Computed values

compound  space group  theory  V/N [Å^3/atom]
orthorhombic Pd3S  Cmcm  r2SCAN  15.8